First-principles data

compound & space group & functional & minimum iron–aluminum bond distance d$_{min}$ [Å] & minimum nickel–aluminum bond distance d$_{min}$ [Å] \\
\hline
FeNiAl$_{12}$ & No. 38 & r2SCAN & 2.40 & 2.45 \\